Crystal & Symmetry & Functional & Result \\
\hline
2H-elemental silicon & - & modified Tersoff (force field) & unit cell volume (4 atoms) 80.01 Å³; volume per atom 20.00 Å³ \\
SrAgAuGe & Imm2 & r²SCAN & unit cell volume 3525 Å³; number of atoms in the cell 160 \\
IrSiTe$_{3}$ & P$\bar{3}$1m, trigonal & r²SCAN+rVV10 & unit cell volume (10 atoms) 275.9 Å³; volume per atom 27.59 Å³ \\
AgInSnTe4 & I-4 & MACE-MPA-0 (machine-learned potential) & unit cell volume (14 atoms) 503.5 Å³; volume per atom 35.96 Å³ \\
dicobalt boride & I4/mcm, tetragonal & r²SCAN+D4 & unit cell volume (12 atoms) 102.2 Å³ \\
Pb$_{2}$SeTe & Pmc2$_{1}$, orthorhombic & PET-OMat-S (machine-learned potential) & unit cell volume 268.3 Å³; number of formula units Z 2 \\
Se$_{2}$SnTa & P6$_{3}$/mmc, hexagonal & GGA-PBEsol & unit cell volume 182.7 Å³; number of atoms in the cell 8 \\
InGaAl2P4 & R3m & GFN1-xTB (tight binding) & unit cell volume (hexagonal axes) 547.5 Å³; number of formula units Z 3 \\
In3Ga5Se5S3 & P3m1 & HSE06+D3(BJ) & unit cell volume 386.5 Å³; number of formula units Z 1; volume per atom 24.16 Å³ \\
ScIrSi & P-62m & r²SCAN & unit cell volume 140.8 Å³; number of atoms in the cell 9; volume per atom 15.65 Å³ \\
GeHfRh & P$\bar{6}$2m, hexagonal & GGA-PBEsol & unit cell volume (9 atoms) 144.3 Å³ \\
AlInSe$_{4}$Zn & I$\bar{4}$, tetragonal & r²SCAN+rVV10 & unit cell volume 352.7 Å³; number of formula units Z 2; volume per atom 25.19 Å³ \\
Hf6RuBi2 & P-62m & r²SCAN & unit cell volume (9 atoms) 196.4 Å³ \\
HfV3N4 & Cmmm & MACE-MPA-0 (machine-learned potential) & unit cell volume 150.8 Å³; number of atoms in the cell 16; volume per atom 9.425 Å³ \\
hafnium zirconate & P2$_{1}$/c, monoclinic & r²SCAN+rVV10 & unit cell volume (12 atoms) 151.6 Å³ \\
Nb$_{8}$Ru & Fmmm, orthorhombic & r²SCAN+rVV10 & unit cell volume (Z = 4) 621.4 Å³ \\
AgBGeS$_{4}$ & I$\bar{4}$, tetragonal & MS0 & unit cell volume (14 atoms) 280.0 Å³ \\
IKO$_{6}$Sr$_{2}$ & R$\bar{3}$, rhombohedral & r²SCAN+D4 & unit cell volume (hexagonal axes) 458.2 Å³; number of formula units Z 3 \\
Cd2ZnS3 & Imm2 & SevenNet-0+D3(BJ) (machine-learned potential) & unit cell volume 278.5 Å³; number of atoms in the cell 12 \\
PtTl$_{2}$ & I4/mcm, tetragonal & r²SCAN & unit cell volume (Z = 4) 271.1 Å³; volume per atom 22.59 Å³ \\
Nb$_{2}$Ta$_{5}$ & R$\bar{3}$m, rhombohedral & HSE06 & unit cell volume (hexagonal axes) 378.9 Å³; number of atoms in the cell 21 \\
NaFeOSe & Pna21 & r²SCAN & unit cell volume (16 atoms) 310.7 Å³ \\
delafossite CuInO2 & R-3m & GGA-PBEsol & unit cell volume (hexagonal axes) 164.2 Å³; number of atoms in the cell 12; volume per atom 13.69 Å³ \\
Al$_{2}$Au$_{3}$Ca & P6/mmm, hexagonal & r²SCAN+D3(BJ)-ATM & unit cell volume 115.3 Å³; number of formula units Z 1 \\
Cl$_{6}$GaIn$_{2}$Rb & R3, rhombohedral & GGA-PBEsol & unit cell volume (hexagonal axes, Z = 3) 898.8 Å³ \\
arsenic mononitride & Cm, monoclinic & rev-vdW-DF2 & unit cell volume 192.1 Å³; number of atoms in the cell 8 \\
Ni2In & Fd-3m & TPSS & unit cell volume (Z = 8) 326.3 Å³; volume per atom 13.60 Å³ \\
orthorhombic lanthanum yttriate & - & r²SCAN & unit cell volume (Z = 4) 305.6 Å³ \\
Ti$_{2}$W & I4/mmm, tetragonal & r²SCAN+SOC & unit cell volume (6 atoms) 99.18 Å³ \\
Cu3Au-type Cu$_{3}$Pt & - & revPBE & unit cell volume 52.84 Å³; number of atoms in the cell 4 \\
calcium monotelluride & P6$_{3}$/mmc, hexagonal & r²SCAN & unit cell volume 131.2 Å³; number of formula units Z 2; volume per atom 32.81 Å³ \\
RuPt & P4/mmm & SevenNet-0 (machine-learned potential) & unit cell volume 29.63 Å³; number of formula units Z 1 \\